Q: What does GGA-PBE give for B2 WMo (Pm-3m, no. 221)?
A: The cell volume V is 31.97 Å³ and the number of atoms in the cell is 2.

Task: estimate the GGA-PBE result for AlTaO4 (aluminum tantalate) (I-4m2, no. 119).
Answer: unit cell volume (Z = 2) 141.2 Å³

Task: estimate the r2SCAN+U result for CuPtF4 (P-1).
Answer: cell volume (6 atoms) 75.06 Å³ and volume per atom 12.51 Å³

Task: estimate the r²SCAN result for Sr5P2Cl4 (P2/m).
Answer: unit-cell volume (Z = 1) 356.4 Å³ and volume per atom 32.40 Å³

Task: estimate the r²SCAN result for GaAl3N4 (Pm, no. 6).
Answer: unit cell volume 85.20 Å³ and number of atoms in the cell 8

Q: What does MACE-MPA-0 (machine-learned potential) give for CoAl7 (Pmmm, no. 47)?
A: The conventional cell volume is 120.7 Å³ and the number of atoms in the cell is 8.

Q: What does GGA-PBEsol give for BaNi2PAs (I4mm, no. 107)?
A: The unit cell volume is 186.5 Å³ and the number of formula units Z is 2.

Task: estimate the r²SCAN result for MnCo3Ge2 (P-3m1, no. 164).
Answer: cell volume 70.26 Å³ and number of atoms in the cell 6